DFT results

TiO2(B) [C2/m]
functional: r²SCAN
conventional cell volume: 285.4 Å³
number of formula units Z: 8
volume per atom: 11.89 Å³

LaMnPO [P4/nmm]
functional: HSE
unit-cell volume (Z = 2): 148.7 Å³

Sn3S2Te [P-3m1]
functional: GGA-PBEsol
cell volume: 155.6 Å³
number of atoms in the cell: 6
volume per atom: 25.94 Å³

AlBAs2 [P-4m2]
functional: GGA-PBE
unit cell volume (4 atoms): 74.15 Å³

ScCu3Se3 [R-3]
functional: r²SCAN
cell volume V (hexagonal axes, 42 atoms): 777.7 Å³
volume per atom: 18.52 Å³

La2O2(CO3) [Imm2]
functional: r²SCAN
conventional cell volume: 235.7 Å³
number of atoms in the cell: 16

YNi2B2C [I4/mmm]
functional: PET-OMat-S (machine-learned potential)
unit cell volume (12 atoms): 130.3 Å³
volume per atom: 10.86 Å³

ZrTiS4Br3Cl [P1]
functional: r2SCAN+D3(BJ)
unit cell volume: 246.9 Å³
number of formula units Z: 1
volume per atom: 24.69 Å³

Pb2GeSiO6 [Pmn21]
functional: r²SCAN
volume of the unit cell: 315.4 Å³
number of atoms in the cell: 20

LaAu2Ga2Sn [P-3m1]
functional: r²SCAN
conventional cell volume (Z = 1): 130.4 Å³

TiS [P4/nmm]
functional: r²SCAN
volume of the unit cell: 64.80 Å³
number of formula units Z: 2
volume per atom: 16.20 Å³

Sc2TaReC4 [P63/mmc]
functional: r²SCAN
unit-cell volume (Z = 2): 179.0 Å³
volume per atom: 11.19 Å³

MgHg4S5 [I-4m2]
functional: GGA-PBEsol
conventional cell volume: 495.0 Å³
number of formula units Z: 2

Cr2Al3 [P4132]
functional: SevenNet-0 (machine-learned potential)
conventional cell volume: 280.6 Å³
number of atoms in the cell: 20

L11 PtCu [R-3m]
functional: rVV10
cell volume (hexagonal axes): 85.79 Å³
number of formula units Z: 3

Ru2Si3 [I4/mmm]
functional: GGA-PBEsol
cell volume V: 127.7 Å³
number of formula units Z: 2
volume per atom: 12.77 Å³